First-principles data

- PtTe2 [P-3m1]: rev-vdW-DF2 cell volume (3 atoms) 75.24 Å³
- AsSe2 [C2/m]: rev-vdW-DF2 cell volume (Z = 8) 589.1 Å³
- Zr4Cu [I4/m]: DFT (r2SCAN) cell volume (Z = 2) 208.3 Å³
- LaSbTe3 [P2_1]: r2SCAN+rVV10 cell volume (60 atoms) 1958 Å³, volume per atom 32.64 Å³
- Na2CdO2 [C2/c]: hybrid DFT (HSE06) cell volume 301.0 Å³, number of atoms in the cell 20
- Mo6B3C [Amm2]: SevenNet-0 (machine-learned potential) cell volume 231.2 Å³, number of formula units Z 2, volume per atom 11.56 Å³
- niobium monoarsenide [I4_1md]: DFT (PBEsol) cell volume 137.2 Å³, number of formula units Z 4
- Zr6FeCd5 [Immm]: r2SCAN+SOC cell volume (24 atoms) 494.8 Å³
- NiPd2Cu [P4/mmm]: DFT (r2SCAN) cell volume 52.36 Å³, number of formula units Z 1, volume per atom 13.09 Å³
- MgMo2CN2 [R-3m]: DFT (r2SCAN) cell volume (hexagonal axes, 18 atoms) 176.9 Å³
- coesite (SiO2) [C2/c]: non-SCC DFTB (tight binding) cell volume 528.7 Å³, number of formula units Z 16, volume per atom 11.01 Å³
- 2H-MoTe2 [P63/mmc]: optB86b-vdW cell volume 152.0 Å³, number of atoms in the cell 6, volume per atom 25.33 Å³
- FePt2Ni [P4/mmm]: EAM (force field) cell volume 50.90 Å³, number of formula units Z 1
- SbB3N4 [P-4m2]: optB86b-vdW cell volume 66.48 Å³, number of formula units Z 1, volume per atom 8.310 Å³
- K3Mg2Cl7 [I4/mmm]: r2SCAN+rVV10 cell volume (24 atoms) 611.0 Å³, volume per atom 25.46 Å³
- CdZn3Se3Te [Ima2]: Stillinger-Weber (force field) cell volume (32 atoms) 812.7 Å³
- Rb2Hg3Sn2F12 [R-3]: r2SCAN+rVV10 cell volume (hexagonal axes) 986.1 Å³, number of atoms in the cell 57
- ordered Cd0.75Zn0.25S [I-42m]: HSE06+D3 cell volume 368.8 Å³, number of atoms in the cell 16
- Zr4CoPd [I422]: DFT (PBEsol) cell volume (Z = 2) 222.9 Å³
- K3MnO3I [P6_3/m]: DFT (r2SCAN) cell volume 382.1 Å³, number of atoms in the cell 16
- Pt2Cu3 [R-3m]: PET-MAD-S 1.6 (machine-learned potential) cell volume (hexagonal axes) 199.7 Å³, number of atoms in the cell 15
- Mn5ZrSi8O24 [P2]: r2SCAN+U+rVV10 cell volume 432.8 Å³, number of formula units Z 1
- KNa2BP2 [Pnnm]: r2SCAN+rVV10 cell volume (Z = 2) 301.9 Å³
- GeSi2O6 [I-42m]: DFT (r2SCAN) cell volume 683.6 Å³, number of atoms in the cell 36, volume per atom 18.99 Å³